First-principles data

r2SCAN run on SrAu3Ga4 (No. 123) (remark: metallic, and in good metals electrons carry most of the heat) finished: bulk over shear modulus = 3.62, longitudinal sound speed = 3.35 km/s, transverse sound speed = 1.51 km/s, mean sound speed = 1.70 km/s, Debye temperature = 184 K, minimum lattice thermal conductivity = 0.47 W/(m K)
dielectric-dependent PBE0 run on a-SiO0.44N1.04/InGaAs2 insulator-semiconductor interface (remark: a learned potential made the glass; this method failed its lab check) finished: computed insulator gap = 5.788 eV
PET-MAD-S 1.6 (machine-learned potential) run on Pt2PdB (Cmcm), (110) surface, 9.7 Å film finished: surface energy = 1.84 J/m²
r2SCAN run on Sr2PtNpO6 (C2/m) finished: sizes of spin moments (with spin-orbit coupling, Np) = 0.91 μB
r²SCAN with HSE06's shift run on amorphous Bi54Ti27Zn19 oxide (remark: a learned potential made the glass) finished: computed Tauc gap = 3.484 eV, refractive index at 633 nm = 2.397
r²SCAN+U shifted to the HSE06 gap run on Ra2FeSbO6 (No. 225) finished: onset of direct absorption at 10 per μm = 3.60 eV, direct absorption at 589 nm = 0.00 per μm, efficiency of an ideal solar cell 0.5 μm thick by direct absorption = 1.5 %
PBEsol with spin–orbit coupling run on CaBi (No. 194) finished: superconducting temperature at other mu star (0.10) = 0.00 K, superconducting temperature at other mu star (0.16) = 0.00 K
HSE06 run on FeB-type MnB (Pnma), +2% biaxial strain in the (100) plane (remark: doubtful: it relaxed to a cell whose proportions differ from the given one's by over 8%) finished: computed band gap = 0.00 eV [expt.: unstrained MnB (Pnma): band gap 0 eV (a metal, no gap)]
r²SCAN and r²SCAN+rVV10 run on HgC4N2H4Cl2 (No. 12) finished: static dielectric constant = 6.2
r2SCAN run on BaCaCd2F8 (No. 47) finished: quadrupole coupling size (Ca) = 1.52 MHz, highest NQR line (Ca) = 0.305 MHz, field gradient Vzz (Cd) = 1.39 ×10²¹ V/m², field gradient's asymmetry (Cd) = 0.39
rVV10 run on Sn3MgO4 (Amm2), +1.5% shear strain between [010] and [100] finished: lowest optical phonon at the zone centre (negative if imaginary) = 73.98 cm⁻¹
SOGGA11 run on VBr3 (C2/m), spins alternating (001) planes finished: largest spin moment on one atom = 1.850 μB
r2SCAN run on Ba2Au3Al (No. 25) (remark: metallic, and in good metals electrons carry most of the heat) finished: bulk over shear modulus = 2.91, longitudinal sound speed = 2.85 km/s, transverse sound speed = 1.38 km/s, mean sound speed = 1.56 km/s, Debye temperature = 152 K, minimum lattice thermal conductivity = 0.34 W/(m K)
r2SCAN run on Bi2Te2S (No. 160) (remark: signs depend on the cell's orientation) finished: second-harmonic coefficient (d22) = 275 pm/V, second-harmonic coefficient (d31) = 167 pm/V, second-harmonic coefficient (d33) = 117 pm/V
r2SCAN run on PtAl7F24 (No. 2) finished: bulk modulus = 84 GPa
r2SCAN run on GdCo3Ga2 (No. 191) finished: site moments (Ga) = 0.04 μB
HSE06 run on C3H4KN7O (P21), (100) surface, ending in half a plane of N over N, K, half a plane of N and N, from the bulk band edges finished: surface ionization energy = 6.47 eV
r2SCAN run on CaYRu2In4 (No. 38) finished: states at the Fermi level per eV per atom of its element (Ca 3d) = 0.15, states at the Fermi level per eV per atom of its element (Y 4d) = 0.38, states at the Fermi level per eV per atom of its element (Ru 4d) = 0.67, states at the Fermi level per eV per atom of its element (In 5s) = 0.040, states at the Fermi level per eV per atom of its element (In 5p) = 0.28
r²SCAN+rVV10 shifted to the HSE06 gap run on Ta3SeI7 (No. 186) finished: refractive index at long wavelengths = 2.85, electronic permittivity = 8.14, refractive index at 589 nm = 2.82, birefringence at long wavelengths = 0.302, birefringence at 589 nm = 0.523, onset of direct absorption at 1 per μm = 1.35 eV
r2SCAN run on HfTa2N (No. 129) finished: interband ε2 (3 eV) = 10, interband ε2 (5 eV) = 9.3
r2SCAN run on Hf4BN3 (No. 221), (100) surface plane, Hf2BN-terminated, with Hf2N2 beneath finished: work function = 3.50 eV
r2SCAN run on Sc4Ru3Sn (No. 166) finished: states at the Fermi level per eV per atom of its element (Sc 3d) = 0.43, states at the Fermi level per eV per atom of its element (Ru 4d) = 0.30, states at the Fermi level per eV per atom of its element (Sn 5s) = 0.027, states at the Fermi level per eV per atom of its element (Sn 5p) = 0.20
r2SCAN run on Sr3In2Sn2 (No. 71) finished: states at the Fermi level per eV per atom of its element (Sr 4d) = 0.32, states at the Fermi level per eV per atom of its element (In 5s) = 0.041, states at the Fermi level per eV per atom of its element (In 5p) = 0.23, states at the Fermi level per eV per atom of its element (Sn 5s) = 0.002, states at the Fermi level per eV per atom of its element (Sn 5p) = 0.17
HSE06 run on Na2LiNiCl6 (No. 1) finished: computed least direct gap = 1.28 eV
r2SCAN run on Ti3Mn2Al (No. 123) finished: permittivity at 633 nm (ε1) = 21, permittivity at 633 nm (ε2) = 36
r²SCAN+rVV10 run on Na2ThSnTe4 (No. 10) finished: electrons per atom (filled shells, Th 6d) = 2.4, electrons per atom (filled shells, Th 5f) = 0.6, band centre from the valence band top (filled shells, Th 5f) = -1.56 eV, electrons per atom (filled shells, Sn 5s) = 1.9, band centre from the valence band top (filled shells, Sn 5s) = -5.52 eV, electrons per atom (filled shells, Sn 5p) = 1.8
r2SCAN run on TbMoO4F (P21/c), (10-2) surface, ending in O over F and 2 O, from the bulk band edges (remark: 4f levels left out) finished: surface electron affinity = 3.92 eV
r2SCAN run on zinc-blende GaAs (F-43m), interstitial H next to interstitial H finished: binding energy (positive if they attract) (H_i(-1) + H_i(+1) → H_i–H_i(0)) = 2.17 eV
r2SCAN run on Ba2Rh3Sn5 (No. 72) finished: volume = 24.4 Å³ per atom
HSE06 run on aluminium nitride, complex of a Sc-for-Al substitution and the N self-interstitial (Sc(Al)–N(i)) finished: transition level above valence band (+2/+1) = 0.56 eV, transition level below conduction band (+2/+1) = 5.04 eV, transition level above valence band (+1/0) = 1.76 eV, transition level below conduction band (+1/0) = 3.84 eV, transition level above valence band (0/-1) = 2.60 eV, transition level below conduction band (0/-1) = 3.00 eV
N12 run on Au5Sn2Sb2 (C2/m) finished: density of states within about 0.2 eV of the Fermi level = 0.390 states/eV per atom
PBEsol+DMFT run on Ti6C2O (No. 136), (001) surface plane, 9.2 Å film finished: computed band gap = 0.00 eV